monoclinic Mn3In2Sb3O14 [C2/m] by r²SCAN+U -> atomic volume 11.8 Å3/atom
orthorhombic Mg2SO [Cmmm] by LDA -> atomic volume 16.8 Å3/atom
monoclinic VZn2CdGa3 [C2/m] by LDA -> atomic volume 15.9 Å3/atom
tetragonal Mn2Si [I4/mmm] by OFR2 -> atomic volume 10.4 Å3/atom
Tl3Cu2HgF9 [P-3m1] by r2SCAN -> atomic volume 15.0 Å3/atom
tetragonal Sn3Si7 [I-4m2], +1.5% [110] uniaxial strain by SevenNet-l3i5 (machine-learned potential) -> atomic volume 24.6 Å3/atom
Ga2Ge2O7 [P21/c] by r²SCAN+rVV10 -> atomic volume 11.9 Å3/atom
monoclinic Mg2C3 [C2/m], +3% isotropic strain within the (100) plane by r²SCAN+rVV10 -> atomic volume 11.1 Å3/atom
La2Nb2SiO9 [C2/m] by PBEsol -> atomic volume 12.8 Å3/atom
orthorhombic Li4SrAl [Cmcm] by r2SCAN -> atomic volume 25.1 Å3/atom
Al4P3Sb [Amm2] by PET-OMat-S (machine-learned potential) -> atomic volume 23.0 Å3/atom
tetragonal Ni2AgCuIn8 [P422] by optPBE-vdW -> atomic volume 20.9 Å3/atom
Ge2MnSe4 [R-3m] by rVV10 -> atomic volume 23.4 Å3/atom
rhombohedral SrNbO2 [R-3m] by HSE06 -> atomic volume 12.9 Å3/atom
tetragonal Na2InAlTe4 [I-4] by r²SCAN+rVV10 -> atomic volume 35.0 Å3/atom
tetragonal TaPd9Sb2 [P4/mmm] by r2SCAN -> atomic volume 16.0 Å3/atom
K2ZrCl4F2 [C2/m] by r²SCAN+rVV10 -> atomic volume 23.9 Å3/atom
tetragonal Y2AsN [P4/mmm] by HSE06 -> atomic volume 19.9 Å3/atom
hexagonal Ba3AlN3 [P6_3/m] by HSE06 -> atomic volume 23.7 Å3/atom
monoclinic MgZn3Se2Te2 [Pm] by BEEF-vdW -> atomic volume 28.0 Å3/atom
tetragonal LiCu2BiS4 [I-42m], -0.75% isotropic strain within the (001) plane by PBEsol -> atomic volume 20.3 Å3/atom
cubic RhPdAuSn [F-43m] by r2SCAN -> atomic volume 16.4 Å3/atom
trigonal BaIn2Ge6As2 [P-3m1] by r2SCAN -> atomic volume 26.1 Å3/atom
Ga2AlP2As [P3m1], +2.4% biaxial strain in the (0001) plane by r²SCAN+D3(BJ) -> atomic volume 21.8 Å3/atom
tetragonal PaCuPO [P4/nmm] by r2SCAN -> atomic volume 14.8 Å3/atom
monoclinic NiInTiS3 [P2_1/m] by r2SCAN -> atomic volume 19.5 Å3/atom
orthorhombic Ca6Pd5Ag [Cmmm] by r2SCAN -> atomic volume 22.0 Å3/atom
orthorhombic La2AuTe [Cmcm] by r²SCAN+rVV10 -> atomic volume 30.7 Å3/atom
tetragonal SrCa2NAs [P4/mmm] by LDA -> atomic volume 21.8 Å3/atom
orthorhombic Ta7W5 [Cmmm] by PET-OMat-S (machine-learned potential) -> atomic volume 17.3 Å3/atom
KGeP [P3m1] by r²SCAN-L -> atomic volume 25.2 Å3/atom
orthorhombic V12CoGe3 [Pmmm] by r2SCAN -> atomic volume 13.0 Å3/atom